Simulation summary

TaNb2TiC3 (R3m) by PBE -> cell volume (hexagonal axes, 21 atoms) 258.3 Å³
Mg2Zn3S2O3 (P1) by r2SCAN -> cell volume 147.8 Å³, number of atoms in the cell 10, volume per atom 14.78 Å³
CsRh2As2 (I4/mmm) by PBEsol -> cell volume V (10 atoms) 232.6 Å³
Tl$_2$CO$_3$ (thallium(I) carbonate) (C2/m) by r2SCAN+rVV10 -> volume of the unit cell (24 atoms) 409.7 Å³, volume per atom 17.07 Å³
SrLaNiFeO6 (R3) by r2SCAN+U -> volume of the conventional unit cell (hexagonal axes) 341.7 Å³, number of formula units Z 3
Mo$_2$N (dimolybdenum nitride) (P4$_2$/mnm) by r2SCAN -> unit cell volume (6 atoms) 74.16 Å³, volume per atom 12.36 Å³
K$_2$LiFeO$_3$ (Cmme) by r2SCAN+U -> volume of the unit cell (28 atoms) 411.3 Å³
MgGa2S3Se (P1) by r2SCANh -> conventional cell volume (7 atoms) 160.9 Å³
La$_2$YIn$_3$Se$_6$ (C2/m) by PBEsol -> volume of the unit cell (Z = 2) 701.3 Å³
MnN (manganese mononitride) (Pmn2$_1$) by PBEsol -> unit cell volume (Z = 4) 76.00 Å³, volume per atom 9.500 Å³
CH4N2Te (P21/c) by rVV10 -> conventional cell volume (Z = 4) 464.1 Å³, volume per atom 14.50 Å³
YNi$_2$SiP (Fmm2) by PET-OMat-S (machine-learned potential) -> volume of the conventional unit cell 288.9 Å³, number of atoms in the cell 20, volume per atom 14.44 Å³
ordered Cd$_{0.25}$Zn$_{0.75}$S (P-43m) by LDA -> unit cell volume 161.4 Å³, number of atoms in the cell 8
CeIrCoSi$_2$ (I-4m2) by PBEsol -> unit cell volume (Z = 2) 156.5 Å³
Na3BeCl5 (Fm-3m) by r2SCAN+rVV10 -> cell volume V 1828 Å³, number of formula units Z 8
BiIrO$_4$ (P2$_1$/c) by r2SCAN -> conventional cell volume 303.1 Å³, number of formula units Z 4